| Formula | Symmetry | Method | Main component V$_{zz}$ of the EFG tensor at Sr [×10²¹ V/m²] | Sr-site field-gradient asymmetry parameter | Magnitude of the Sr quadrupole coupling constant [MHz] | Highest pure quadrupole resonance frequency of strontium [MHz] | Main component V$_{zz}$ of the EFG tensor at Cu [×10²¹ V/m²] | Cu-site field-gradient asymmetry parameter |
|---|---|---|---|---|---|---|---|---|
| SrCuSb | P6$_3$/mmc | r²SCAN+rVV10 | -0.94 | 0.00 | 6.92 | 1.15 | 8.37 | 0.00 |